Calculated properties

compound, space group, method, result
Mg4P2O, "I4/mmm, no. 139", r2SCAN shifted to the HSE06 gap, "ordinary refractive index at 589 nm 2.90; n (E ∥ c, λ = 589 nm) 2.89"
YRh2In, P4/mmm, r²SCAN, Re εr at 633 nm wavelength 1.8; ε2 at 633 nm 25